DFT results

Calculations on Zn3(PO4)2·8H2O in C2/m with r2SCAN+rVV10 yield a hole DOS effective mass of 8.0 m_0, a N_v at 300 K of 5.7e+20 cm^-3 and a VB1–VB2 splitting of 0.12 eV. Calculations on monoclinic UTh2Ba3N6 in C2/m with r²SCAN yield a formation energy of -1.41 eV per atom.